DFT results

Within DFT-PBEsol, AlSc2InN4 (P4/mmm) is found to have a conventional cell volume of 88.09 Å³ and a number of atoms in the cell of 8.

rock-salt BaO was studied in DFT-PBE, where its unit cell volume (Z = 4) equals 177.0 Å³ and its volume per atom equals 22.12 Å³.

monoclinic Sc3Hf3C5 (C2/m) was studied in DFT (r2SCAN), where its unit cell volume equals 620.4 Å³ and its number of formula units Z equals 4.

Within AM05, hexagonal TiPdS2 (P-6m2) is found to have a volume of the unit cell (4 atoms) of 69.18 Å³.

trigonal Nb2C (P-3m1) was studied in DFT (r2SCAN), where its unit cell volume (Z = 1) equals 42.32 Å³.

orthorhombic CsNaO (Pnma) was studied in r2SCAN+rVV10, where its volume of the unit cell (12 atoms) equals 258.0 Å³.

orthorhombic PSbO4 (Cmmm) was studied in SevenNet-0 (machine-learned potential), where its cell volume V (12 atoms) equals 132.7 Å³.

Within DFT (r2SCAN), orthorhombic Rb2CrSiTe4 (I222) is found to have a unit-cell volume of 562.7 Å³ and a number of atoms in the cell of 16.